DFT results

LiGd(CO3)2 (C2/c), 155Gd Mössbauer spectrum
functional: DFT (r2SCAN)
isomer shift against a source in SmPd3 (Gd): 0.65 mm/s
quadrupole coupling (Gd): 3.37 mm/s
field gradient Vzz (Gd): 7.65 ×10²¹ V/m²
field gradient's asymmetry (Gd): 0.90

Tl3GdBr6 (C2, No. 5), 155Gd Mössbauer parameters
functional: r²SCAN+rVV10
isomer shift against a source in SmPd3 (Gd): 0.53 mm/s
quadrupole coupling (Gd): 0.45 mm/s
field gradient Vzz (Gd): 1.03 ×10²¹ V/m²
field gradient's asymmetry (Gd): 0.82